## In1 K1 O1 S1 (space group I212121)
r2SCAN results
conventional cell volume: 372.6 Å³
number of formula units Z: 4

## Ca2 La3 Sb3 (space group P63/mcm)
r2SCAN+rVV10 results
conventional cell volume: 505.6 Å³
number of formula units Z: 2

## Ba2HfOS3 (space group Immm)
MACE-MPA-0 (machine-learned potential) results
conventional cell volume (Z = 2): 341.5 Å³
volume per atom: 24.40 Å³

## Ba2 Ca1 F6 Sr3 (space group C2/m)
HSE06 results
conventional cell volume: 635.8 Å³
number of formula units Z: 2

## In1 Lu1 N3 Sc1 (space group Imm2)
PBEsol results
conventional cell volume: 147.2 Å³
number of formula units Z: 2

## Pb1 Se5 Zn4 (space group Imm2)
LDA results
conventional cell volume: 481.9 Å³
number of atoms in the cell: 20
volume per atom: 24.10 Å³

## Cu1 Hf1 O3 (space group R3c)
r2SCAN+rVV10 results
conventional cell volume (hexagonal axes, Z = 6): 336.2 Å³
volume per atom: 11.21 Å³

## Rh6 Ta1 W1 (space group P4/mmm)
r2SCAN results
conventional cell volume: 114.0 Å³
number of formula units Z: 1

## F11 Hf2 La1 (space group Ibam)
r2SCAN results
conventional cell volume: 872.5 Å³
number of atoms in the cell: 56

## Be2 Pd1 (space group Pnma)
r2SCAN results
conventional cell volume (Z = 4): 121.4 Å³

## SrGaBS4 (space group P4/nbm)
r2SCAN results
conventional cell volume: 317.7 Å³
number of atoms in the cell: 14

## F2 Ge1 O1 Sn1 (space group C2/m)
r2SCAN+rVV10 results
conventional cell volume: 334.0 Å³
number of atoms in the cell: 20

## Ga2 Nb3 (space group P4/mbm)
PBEsol results
conventional cell volume: 164.4 Å³
number of formula units Z: 2

## Ca3SbIBr2 (space group P4/mmm)
B1WC results
conventional cell volume (7 atoms): 231.0 Å³

## Na2BeF4 (space group R3)
r2SCAN+rVV10 results
conventional cell volume (hexagonal axes, Z = 3): 359.5 Å³

## As4 Ge1 Hg1 In2 (space group I-42m)
r2SCAN results
conventional cell volume: 431.0 Å³
number of atoms in the cell: 16

## Cl2 F6 V1 W1 (space group Fm-3m)
PET-OMat-S (machine-learned potential) results
conventional cell volume (40 atoms): 606.4 Å³
volume per atom: 15.16 Å³

## Ag1 Li1 S6 Ta2 (space group Cmmm)
optB88-vdW results
conventional cell volume: 401.8 Å³
number of formula units Z: 2

## B1 O4 V1 (space group P-1)
r2SCAN results
conventional cell volume (Z = 6): 426.2 Å³
volume per atom: 11.84 Å³

## Co4 Nb1 W1 (space group F-43m)
vdW-DF2 results
conventional cell volume: 314.7 Å³
number of formula units Z: 4

## m-ZrO2
SevenNet-l3i5 (machine-learned potential) results
conventional cell volume: 146.8 Å³
number of formula units Z: 4

## Ba1 Ge1 Pd1 Si2 (space group Fmm2)
r2SCAN results
conventional cell volume: 413.5 Å³
number of atoms in the cell: 20

## Ge2 Mn1 Na2 Se6 (space group I4/mcm)
r2SCAN results
conventional cell volume: 1184 Å³
number of formula units Z: 4
volume per atom: 26.91 Å³

## Fe5 Ni1 Pd1 Pt1 (space group Amm2)
PBEsol results
conventional cell volume: 195.5 Å³
number of atoms in the cell: 16